Sr2Cu5Ge3 (Ibam); r²SCAN; worst-axis resistivity scaling figure of merit ρ0 × λ 26.4 ×10⁻¹⁶ Ω m²
Ag3In5 (P63/mcm); r²SCAN; worst-axis resistivity scaling figure of merit ρ0 × λ 18.7 ×10⁻¹⁶ Ω m²
Sc4AlN3 (P63/mmc); r²SCAN; worst-axis resistivity scaling figure of merit ρ0 × λ 186 ×10⁻¹⁶ Ω m²
TiNb4Rh5 (P4/mmm); r²SCAN; worst-axis resistivity scaling figure of merit ρ0 × λ 10.4 ×10⁻¹⁶ Ω m²
Cu5Au4 (I4/mmm); r²SCAN; worst-axis resistivity scaling figure of merit ρ0 × λ 10.6 ×10⁻¹⁶ Ω m²
ordered SrIn0.5Al3.5 (P-4m2); r²SCAN; worst-axis resistivity scaling figure of merit ρ0 × λ 86.1 ×10⁻¹⁶ Ω m²
HfTi5Rh6 (Immm); r²SCAN; worst-axis resistivity scaling figure of merit ρ0 × λ 22.2 ×10⁻¹⁶ Ω m²
Zr2Fe2Zn (Immm); r²SCAN; worst-axis resistivity scaling figure of merit ρ0 × λ 21.6 ×10⁻¹⁶ Ω m²
ScNi6Cu6 (Immm); r²SCAN; worst-axis resistivity scaling figure of merit ρ0 × λ 16.1 ×10⁻¹⁶ Ω m²
Sc3Ag2 (P4/mmm); r²SCAN; worst-axis resistivity scaling figure of merit ρ0 × λ 61.2 ×10⁻¹⁶ Ω m²
ordered NbSe1.5S0.5 (P-6m2); r2SCAN+rVV10; worst-axis resistivity scaling figure of merit ρ0 × λ 135 ×10⁻¹⁶ Ω m²; spin polarization of the current 33 %
Cr2Ni9Zn (P4/mmm); r²SCAN; worst-axis resistivity scaling figure of merit ρ0 × λ 16.9 ×10⁻¹⁶ Ω m²; spin polarization of the current 18 %
Hf2Al6Ge (C2/m); r²SCAN; worst-axis resistivity scaling figure of merit ρ0 × λ 20.0 ×10⁻¹⁶ Ω m²
ScCoIrB2 (I-4m2); r²SCAN; worst-axis resistivity scaling figure of merit ρ0 × λ 13.7 ×10⁻¹⁶ Ω m²
ScZr3Pd4 (I4/mmm); r²SCAN; worst-axis resistivity scaling figure of merit ρ0 × λ 13.8 ×10⁻¹⁶ Ω m²
Hg2Ga2Br7 (Cm); r2SCAN+rVV10; worst-axis resistivity scaling figure of merit ρ0 × λ 229 ×10⁻¹⁶ Ω m²; spin polarization of the current 3 %